Simulation summary

formula & space group & theory & mean electron mass [m_e] \\
\hline
tetragonal Al4GaN5 & I-4m2 & vdW-DF-C09 & 0.38 \\